Simulation summary

Compound, Symmetry, Functional, Mean imaginary part of the interband dielectric function from 800 to 2500 nm
V2Mn, Cmcm, r²SCAN, 40